Computed values

formula, symmetry, theory, result
CoVMn2Mo2, C2/m, PBEsol, unit cell volume (12 atoms) 147.4 Å³; volume per atom 12.28 Å³
Cu2TlCsI4, I222, PET-MAD-S 1.6+D3(BJ) (machine-learned potential), unit cell volume (16 atoms) 623.5 Å³
SnSi3, P3m1, LAK, volume of the unit cell 193.3 Å³; number of atoms in the cell 8
MoCrCl6, P-31m, PBE, volume of the unit cell 254.5 Å³; number of atoms in the cell 8; volume per atom 31.81 Å³
NiFeK2F6, Pbam, PBE+U, unit cell volume 280.6 Å³; number of formula units Z 2
Ga5AlN6, R3, r2SCAN, cell volume V (hexagonal axes) 405.2 Å³; number of formula units Z 3; volume per atom 11.26 Å³
Y2Pd5Ge2, P4/mmm, r2SCAN+SOC, unit cell volume 159.2 Å³; number of formula units Z 1
LiScF4, R-3m, SevenNet-0 (machine-learned potential), "unit-cell volume (hexagonal axes, Z = 3) 206.3 Å³; volume per atom 11.46 Å³"
Al2SrSe4, I422, r2SCAN+rVV10, unit cell volume 370.3 Å³; number of atoms in the cell 14
Al2CoRu, P4mm, PBEsol, volume of the conventional unit cell 147.7 Å³; number of atoms in the cell 12
SnZnRh2Mg4, P-4m2, r2SCAN+rVV10, cell volume 131.4 Å³; number of atoms in the cell 8
Y6P3Te2S, C2/m, r2SCAN+rVV10, unit cell volume 587.3 Å³; number of atoms in the cell 24; volume per atom 24.47 Å³